Simulation summary

monoclinic Zr2ZnAs [P21/m, No. 11] was studied in r²SCAN, where its density of states at the Fermi energy equals 0.44 per eV per atom.
Within r²SCAN, Ca2Pd5Cu2Ge [P4/mbm] is found to have a density of states at the Fermi energy of 0.34 per eV per atom.
Within r²SCAN, tetragonal Mg6AuIn [P4/mmm, No. 123] is found to have a density of states at the Fermi energy of 0.33 per eV per atom.
trigonal Cm2SiAt2 [P-3m1, No. 164] was studied in r2SCAN+rVV10, where its density of states at the Fermi energy equals 0.11 per eV per atom.
Within r²SCAN, tetragonal Pt9AgZn2 [P4/mmm, No. 123] is found to have a density of states at the Fermi energy of 0.80 per eV per atom.
orthorhombic RbPdNp2S4 [Cmcm, No. 63] was studied in r²SCAN, where its density of states at the Fermi energy equals 0.21 per eV per atom.
Within r²SCAN, V2WPd [Cmmm] is found to have a density of states at the Fermi energy of 0.83 per eV per atom.
Ca7In2Ga [C2/c] was studied in r²SCAN, where its density of states at the Fermi energy equals 0.45 per eV per atom.
Within r²SCAN, hexagonal Sc3Zr [P-6m2, No. 187] is found to have a density of states at the Fermi energy of 0.90 per eV per atom.
Within r²SCAN, bcc Au is found to have a density of states at the Fermi energy of 0.27 per eV per atom.
Within r²SCAN, orthorhombic Mg6Ag2In [Immm, No. 71] is found to have a density of states at the Fermi energy of 0.31 per eV per atom.
Sc4RhZn [F-43m] was studied in r²SCAN, where its density of states at the Fermi energy equals 0.95 per eV per atom.
Within r²SCAN, rhombohedral CaNi2Sb [R-3m, No. 166] is found to have a density of states at the Fermi energy of 0.56 per eV per atom.
Within r²SCAN, TiNi15Sn4 [P4/mmm] is found to have a density of states at the Fermi energy of 0.47 per eV per atom.
trigonal CrMnSb2 [P-3m1, No. 164] was studied in r²SCAN, where its density of states at the Fermi energy equals 0.36 per eV per atom.
Within r²SCAN, SrGaGe3 [P21/m] is found to have a density of states at the Fermi energy of 0.30 per eV per atom.
monoclinic ScZn11Ge [C2/m, No. 12] was studied in r²SCAN, where its density of states at the Fermi energy equals 0.25 per eV per atom.
monoclinic TaCoP [P21/m, No. 11] was studied in r²SCAN, where its density of states at the Fermi energy equals 0.61 per eV per atom.
monoclinic Lu5Co4Si14 [P21/c, No. 14] was studied in r²SCAN, where its density of states at the Fermi energy equals 0.27 per eV per atom.
Within r²SCAN, hexagonal SrNi2Si [P63/mmc, No. 194] is found to have a density of states at the Fermi energy of 0.54 per eV per atom.
Within r2SCAN+rVV10, monoclinic Tl5Cd2Cl12 [C2/m, No. 12] is found to have a density of states at the Fermi energy of 0.36 per eV per atom.
RuIrGe2 [Pmc21] was studied in r²SCAN, where its density of states at the Fermi energy equals 0.30 per eV per atom.
Within r²SCAN, tetragonal Ni5GaBi [P4/mmm, No. 123] is found to have a density of states at the Fermi energy of 0.50 per eV per atom.
Within r²SCAN, hexagonal Sc3NiIn [P63/mmc, No. 194] is found to have a density of states at the Fermi energy of 0.50 per eV per atom.
orthorhombic Sr3Ga2Ge2 [Immm, No. 71] was studied in r²SCAN, where its density of states at the Fermi energy equals 0.26 per eV per atom.
Within r²SCAN, trigonal ZrNb3V8 [P3m1, No. 156] is found to have a density of states at the Fermi energy of 1.27 per eV per atom.
Within r²SCAN, monoclinic Ba2Sr [Cm, No. 8] is found to have a density of states at the Fermi energy of 0.42 per eV per atom.
tetragonal Rh2Zn2Ge [P4/mbm, No. 127] was studied in r²SCAN, where its density of states at the Fermi energy equals 0.42 per eV per atom.
tetragonal PtAu2Zn3 [P4/mmm, No. 123] was studied in r²SCAN, where its density of states at the Fermi energy equals 0.29 per eV per atom.
Within r²SCAN, hexagonal Zr3Al3Si2 [P-62m, No. 189] is found to have a density of states at the Fermi energy of 0.48 per eV per atom.
Within r²SCAN, Mn5Al8 [I-43m] is found to have a density of states at the Fermi energy of 0.35 per eV per atom.
Within r²SCAN, cubic Pd16Se7 [I-43m, No. 217] is found to have a density of states at the Fermi energy of 0.69 per eV per atom.